Within r²SCAN, cubic ScMgNiIr in F4̄3m, No. 216 is found to have a number of electrons in occupied 3d states per Sc atom of 2.0, an E_F-referenced center of mass of the occupied Sc 3d partial DOS of -2.54 eV, a number of electrons in occupied 3d states per Ni atom of 8.9, an E_F-referenced center of mass of the occupied Ni 3d partial DOS of -1.86 eV, a number of electrons in occupied 5d states per Ir atom of 8.4 and an E_F-referenced center of mass of the occupied Ir 5d partial DOS of -2.64 eV. tetragonal Ba(PF₆)₂ in P4̄m2, No. 115 was studied in r2SCAN+rVV10, where its number of electrons in occupied 5p states per Ba atom equals 6.0, its barium 5p band centre (filled states only, valence band top at zero) equals -8.68 eV, its number of electrons in occupied 3p states per P atom equals 0.8, its phosphorus 3p band centre (filled states only, valence band top at zero) equals -5.22 eV, its number of electrons in occupied 2p states per F atom equals 5.6 and its fluorine 2p band centre (filled states only, valence band top at zero) equals -2.15 eV. Within r2SCAN+rVV10, orthorhombic Fr₃NaCl₄ in Amm2, No. 38 is found to have a number of electrons in occupied 3p states per Cl atom of 5.8 and a chlorine 3p band centre (filled states only, valence band top at zero) of -0.47 eV. Within r²SCAN, AgPt(SO4)2 in C2/m is found to have a number of electrons in occupied 2p states per O atom of 4.8 and an oxygen 2p band centre (filled states only, valence band top at zero) of -4.46 eV. Sr2Mg3Au2 in C2/m was studied in r²SCAN, where its number of electrons in occupied 5d states per Au atom equals 9.8 and its E_F-referenced center of mass of the occupied Au 5d partial DOS equals -4.90 eV. rhombohedral Cs₂MgZnCl₆ in R3̄m, No. 166 was studied in r2SCAN+rVV10, where its number of electrons in occupied 5p states per Cs atom equals 6.0, its cesium 5p band centre (filled states only, valence band top at zero) equals -5.74 eV, its number of electrons in occupied 3d states per Zn atom equals 10, its zinc 3d band centre (filled states only, valence band top at zero) equals -4.96 eV, its number of electrons in occupied 3p states per Cl atom equals 5.7 and its chlorine 3p band centre (filled states only, valence band top at zero) equals -1.26 eV. monoclinic CsGaSnS₄ in P2₁/m, No. 11 was studied in r2SCAN+rVV10, where its number of electrons in occupied 5p states per Cs atom equals 6.0, its cesium 5p band centre (filled states only, valence band top at zero) equals -7.92 eV, its number of electrons in occupied 4s states per Ga atom equals 0.9, its gallium 4s band centre (filled states only, valence band top at zero) equals -7.42 eV, its number of electrons in occupied 4p states per Ga atom equals 1.7 and its number of electrons in occupied 5s states per Sn atom equals 1.1. orthorhombic Sb₃As in Pmm2, No. 25 was studied in r2SCAN+rVV10, where its number of electrons in occupied 5s states per Sb atom equals 1.8, its E_F-referenced center of mass of the occupied Sb 5s partial DOS equals -9.36 eV, its number of electrons in occupied 5p states per Sb atom equals 3.1, its E_F-referenced center of mass of the occupied Sb 5p partial DOS equals -3.54 eV, its number of electrons in occupied 4s states per As atom equals 1.8 and its E_F-referenced center of mass of the occupied As 4s partial DOS equals -10.93 eV. cubic spinel CdIn₂O₄ was studied in r²SCAN, where its number of electrons in occupied 4d states per Cd atom equals 9.9, its cadmium 4d band centre (filled states only, valence band top at zero) equals -6.05 eV, its number of electrons in occupied 5s states per In atom equals 0.5, its indium 5s band centre (filled states only, valence band top at zero) equals -4.09 eV, its number of electrons in occupied 5p states per In atom equals 0.7 and its indium 5p band centre (filled states only, valence band top at zero) equals -2.49 eV. tetragonal PdCuSn in I4mm, No. 107 was studied in r²SCAN, where its number of electrons in occupied 5p states per Sn atom equals 2.8 and its E_F-referenced center of mass of the occupied Sn 5p partial DOS equals -3.93 eV. Within r²SCAN, tetragonal Y₃MnGa₁₂ in P4/mmm, No. 123 is found to have a number of electrons in occupied 4d states per Y atom of 2.4, an E_F-referenced center of mass of the occupied Y 4d partial DOS of -2.71 eV, a number of electrons in occupied 3d states per Mn atom of 5.6, an E_F-referenced center of mass of the occupied Mn 3d partial DOS of -3.17 eV, a number of electrons in occupied 4s states per Ga atom of 1.1 and an E_F-referenced center of mass of the occupied Ga 4s partial DOS of -6.13 eV. cubic La₆Zn₂₃Ge in Fm3̄m, No. 225 was studied in r²SCAN, where its number of electrons in occupied 4s states per Ge atom equals 1.3, its E_F-referenced center of mass of the occupied Ge 4s partial DOS equals -7.38 eV, its number of electrons in occupied 4p states per Ge atom equals 3.0 and its E_F-referenced center of mass of the occupied Ge 4p partial DOS equals -1.22 eV. Within r²SCAN, MgAgGa in P-6m2 is found to have a number of electrons in occupied 4d states per Ag atom of 9.8, an E_F-referenced center of mass of the occupied Ag 4d partial DOS of -5.65 eV, a number of electrons in occupied 4s states per Ga atom of 1.5, an E_F-referenced center of mass of the occupied Ga 4s partial DOS of -6.54 eV, a number of electrons in occupied 4p states per Ga atom of 3.0 and an E_F-referenced center of mass of the occupied Ga 4p partial DOS of -3.12 eV. Within r2SCAN+U, Ba2CuHgO4 in P4/mmm is found to have a number of electrons in occupied 5p states per Ba atom of 5.9, a barium 5p band centre (filled states only, valence band top at zero) of -11.53 eV, a number of electrons in occupied 3d states per Cu atom of 9.2, a copper 3d band centre (filled states only, valence band top at zero) of -3.86 eV, a number of electrons in occupied 5d states per Hg atom of 9.6 and a mercury 5d band centre (filled states only, valence band top at zero) of -7.65 eV. tetragonal La₂Ir₄AgGe₃ in P4̄m2, No. 115 was studied in r²SCAN, where its number of electrons in occupied 4d states per Ag atom equals 9.7, its E_F-referenced center of mass of the occupied Ag 4d partial DOS equals -5.29 eV, its number of electrons in occupied 4s states per Ge atom equals 1.4, its E_F-referenced center of mass of the occupied Ge 4s partial DOS equals -9.46 eV, its number of electrons in occupied 4p states per Ge atom equals 2.8 and its E_F-referenced center of mass of the occupied Ge 4p partial DOS equals -4.03 eV. tetragonal Y₄Mg₃Co in P4/mmm, No. 123 was studied in r²SCAN, where its number of electrons in occupied 4d states per Y atom equals 2.4, its E_F-referenced center of mass of the occupied Y 4d partial DOS equals -1.25 eV, its number of electrons in occupied 3d states per Co atom equals 7.8 and its E_F-referenced center of mass of the occupied Co 3d partial DOS equals -1.92 eV.